{"formula": "tungsten phosphide (WP)", "sg": "I4_1md", "xc": "SevenNet-l3i5 (machine-learned potential)", "unit cell volume [Å³]": 115.1, "number of atoms in the cell": 8, "volume per atom [Å³]": 14.39}
{"formula": "Na2TaVS4", "sg": "P-6", "xc": "HSE06 hybrid DFT", "unit-cell volume [Å³]": 404.5, "number of atoms in the cell": 24}
{"formula": "kyawthuite (bismuth antimonate)", "xc": "DFT (PBEsol)", "unit cell volume [Å³]": 313.5, "number of atoms in the cell": 24}
{"formula": "TiPt2Al5", "sg": "P2/m", "xc": "HSE06 hybrid DFT", "volume of the conventional unit cell [Å³]": 120.7, "number of formula units Z": 1, "volume per atom [Å³]": 15.08}
{"formula": "Ca3LaFe4Sn12", "sg": "Pm-3n", "xc": "r2SCAN meta-GGA", "volume of the conventional unit cell [Å³]": 920.4, "number of atoms in the cell": 40, "volume per atom [Å³]": 23.01}
{"formula": "Ti2TaMo", "sg": "P4/mmm", "xc": "r2SCAN meta-GGA", "unit-cell volume [Å³]": 66.70, "number of formula units Z": 1}
{"formula": "TiWSi2C4", "sg": "P3m1", "xc": "PET-OMAD-S (machine-learned potential)", "cell volume [Å³]": 92.33, "number of atoms in the cell": 8}
{"formula": "silver aluminum telluride (AgAlTe2)", "sg": "I-42d", "xc": "PBEsol+D3(BJ)", "unit-cell volume (16 atoms) [Å³]": 460.5}
{"formula": "Ba6AgInN2", "sg": "Cm", "xc": "r2SCAN meta-GGA", "cell volume [Å³]": 714.0, "number of formula units Z": 2}
{"formula": "PbZrMoO6", "sg": "R3m", "xc": "r2SCAN meta-GGA", "unit cell volume (hexagonal axes) [Å³]": 392.0, "number of atoms in the cell": 27}
{"formula": "ZrSnSe2", "sg": "R-3m", "xc": "r²SCAN+rVV10", "volume of the unit cell (hexagonal axes) [Å³]": 317.0, "number of formula units Z": 3}
{"formula": "ZnCd3Se4", "sg": "P-43m", "xc": "Stillinger-Weber (force field)", "conventional cell volume [Å³]": 211.2, "number of formula units Z": 1, "volume per atom [Å³]": 26.40}
{"formula": "ZnAl2HfN4", "sg": "P63mc", "xc": "r2SCAN meta-GGA", "unit-cell volume (16 atoms) [Å³]": 179.8}
{"formula": "RhPt3", "sg": "R-3m", "xc": "SevenNet-l3i5 (machine-learned potential)", "unit cell volume (hexagonal axes) [Å³]": 186.8, "number of atoms in the cell": 12}
{"formula": "NaGaGeSe2S2", "sg": "C2", "xc": "vdW-DF3-opt2", "unit-cell volume [Å³]": 355.1, "number of formula units Z": 2}
{"formula": "YCoIn2", "sg": "Pmma", "xc": "r2SCAN meta-GGA", "cell volume [Å³]": 344.0, "number of formula units Z": 4}
{"formula": "RuNi4Al5", "sg": "P4/mmm", "xc": "DFT (PBEsol)", "unit cell volume [Å³]": 120.7, "number of atoms in the cell": 10}
{"formula": "Cd4Sn4S2Te5Se", "sg": "P2/m", "xc": "PET-OMat-S (machine-learned potential)", "volume of the conventional unit cell [Å³]": 447.0, "number of formula units Z": 1, "volume per atom [Å³]": 27.94}
{"formula": "LiCoF4", "sg": "P21/c", "xc": "DFT (PBE)", "remark": "not the ground state", "cell volume [Å³]": 134.5, "number of atoms in the cell": 12}
{"formula": "Cu4BiAs3S4", "sg": "Pm", "xc": "SevenNet-l3i5 (machine-learned potential)", "unit-cell volume [Å³]": 250.9, "number of atoms in the cell": 12}
{"formula": "Fe2Co2Pd", "sg": "I4/mmm", "xc": "r2SCAN meta-GGA", "cell volume V [Å³]": 121.9, "number of atoms in the cell": 10}
{"formula": "InAl3BiAs3", "sg": "Pm", "xc": "r2SCAN meta-GGA", "cell volume [Å³]": 210.5, "number of atoms in the cell": 8, "volume per atom [Å³]": 26.31}
{"formula": "rhombohedral Bi", "sg": "R-3m", "xc": "r²SCAN+D3(BJ)", "volume of the conventional unit cell (hexagonal axes) [Å³]": 213.6, "number of atoms in the cell": 6}
{"formula": "MnZr4Te8", "sg": "C2/m", "xc": "r²SCAN+rVV10", "cell volume V [Å³]": 741.3, "number of atoms in the cell": 26}